First-principles data

formula & space group & system & functional & half the trace of the surface stress tensor (tensile positive) [N/m] \\
\hline
(0001)-oriented hexagonal CaZnSi surface & P63/mmc, No. 194 & terminated by a half-occupied layer of Ca, with ZnSi beneath & DFT-r2SCAN & -0.5 \\